Computed values

orthorhombic terbium manganite (TbMnO3)
functional: r²SCAN+U
constant-volume heat capacity at 50 K: 14.5 J/(mol K)
constant-volume heat capacity at 100 K: 39.0 J/(mol K)
constant-volume heat capacity at 200 K: 78.5 J/(mol K)
constant-volume heat capacity at 298 K: 98.5 J/(mol K)
constant-volume heat capacity at 600 K: 117.0 J/(mol K)
constant-volume heat capacity at 1000 K: 122.0 J/(mol K)

CdThMo3O12 in P63/m
functional: r²SCAN
constant-volume heat capacity at 50 K: 76 J/(mol K)
constant-volume heat capacity at 100 K: 168 J/(mol K)
constant-volume heat capacity at 200 K: 269 J/(mol K)
constant-volume heat capacity at 298 K: 320 J/(mol K)
constant-volume heat capacity at 600 K: 386 J/(mol K)
constant-volume heat capacity at 1000 K: 410 J/(mol K)

Cs2Nb3O5Cl7 in C2/c
functional: r²SCAN+rVV10
constant-volume heat capacity at 50 K: 124 J/(mol K)
constant-volume heat capacity at 100 K: 228 J/(mol K)
constant-volume heat capacity at 200 K: 328 J/(mol K)
constant-volume heat capacity at 298 K: 367 J/(mol K)
constant-volume heat capacity at 600 K: 406 J/(mol K)
constant-volume heat capacity at 1000 K: 416 J/(mol K)

Ca3GaN3 in P63/m
functional: r²SCAN
constant-volume heat capacity at 50 K: 17.5 J/(mol K)
constant-volume heat capacity at 100 K: 62.3 J/(mol K)
constant-volume heat capacity at 200 K: 118.3 J/(mol K)
constant-volume heat capacity at 298 K: 142.8 J/(mol K)
constant-volume heat capacity at 600 K: 165.2 J/(mol K)
constant-volume heat capacity at 1000 K: 170.8 J/(mol K)

Rb3FeO3 in C2/m
functional: r²SCAN+U
constant-volume heat capacity at 50 K: 60.2 J/(mol K)
constant-volume heat capacity at 100 K: 102.2 J/(mol K)
constant-volume heat capacity at 200 K: 138.6 J/(mol K)
constant-volume heat capacity at 298 K: 154.0 J/(mol K)
constant-volume heat capacity at 600 K: 168.7 J/(mol K)
constant-volume heat capacity at 1000 K: 172.2 J/(mol K)

ZnInGaTe2Se2 in C2
functional: r²SCAN+rVV10
constant-volume heat capacity at 50 K: 72.1 J/(mol K)
constant-volume heat capacity at 100 K: 126.0 J/(mol K)
constant-volume heat capacity at 200 K: 158.9 J/(mol K)
constant-volume heat capacity at 298 K: 167.3 J/(mol K)
constant-volume heat capacity at 600 K: 172.9 J/(mol K)
constant-volume heat capacity at 1000 K: 173.6 J/(mol K)

molybdenum ditelluride (MoTe2) in P-6m2
functional: r²SCAN+rVV10
constant-volume heat capacity at 50 K: 23.7 J/(mol K)
constant-volume heat capacity at 100 K: 49.2 J/(mol K)
constant-volume heat capacity at 200 K: 66.3 J/(mol K)
constant-volume heat capacity at 298 K: 70.8 J/(mol K)
constant-volume heat capacity at 600 K: 73.8 J/(mol K)
constant-volume heat capacity at 1000 K: 74.4 J/(mol K)

marcasite iron disulfide (FeS2)
functional: r²SCAN
constant-volume heat capacity at 50 K: 2.7 J/(mol K)
constant-volume heat capacity at 100 K: 18.6 J/(mol K)
constant-volume heat capacity at 200 K: 48.3 J/(mol K)
constant-volume heat capacity at 298 K: 60.9 J/(mol K)
constant-volume heat capacity at 600 K: 71.1 J/(mol K)
constant-volume heat capacity at 1000 K: 73.5 J/(mol K)
measured: heat capacity 62 J/(mol K) (marcasite)

KBiO2 in C2/c
functional: r²SCAN
constant-volume heat capacity at 50 K: 27.2 J/(mol K)
constant-volume heat capacity at 100 K: 52.0 J/(mol K)
constant-volume heat capacity at 200 K: 76.8 J/(mol K)
constant-volume heat capacity at 298 K: 87.2 J/(mol K)
constant-volume heat capacity at 600 K: 96.0 J/(mol K)
constant-volume heat capacity at 1000 K: 98.4 J/(mol K)

bodieite (Bi2(SO4)(TeO3)2)
functional: r²SCAN
constant-volume heat capacity at 50 K: 82 J/(mol K)
constant-volume heat capacity at 100 K: 153 J/(mol K)
constant-volume heat capacity at 200 K: 232 J/(mol K)
constant-volume heat capacity at 298 K: 279 J/(mol K)
constant-volume heat capacity at 600 K: 339 J/(mol K)
constant-volume heat capacity at 1000 K: 360 J/(mol K)

GdPt2Si2 in P4/nmm
functional: r²SCAN
constant-volume heat capacity at 50 K: 43.5 J/(mol K)
constant-volume heat capacity at 100 K: 75.5 J/(mol K)
constant-volume heat capacity at 200 K: 104.5 J/(mol K)
constant-volume heat capacity at 298 K: 114.5 J/(mol K)
constant-volume heat capacity at 600 K: 122.0 J/(mol K)
constant-volume heat capacity at 1000 K: 123.5 J/(mol K)

CrVO3 in R3c
functional: r²SCAN+U
constant-volume heat capacity at 50 K: 4.5 J/(mol K)
constant-volume heat capacity at 100 K: 24.5 J/(mol K)
constant-volume heat capacity at 200 K: 67.0 J/(mol K)
constant-volume heat capacity at 298 K: 91.0 J/(mol K)
constant-volume heat capacity at 600 K: 114.5 J/(mol K)
constant-volume heat capacity at 1000 K: 121.0 J/(mol K)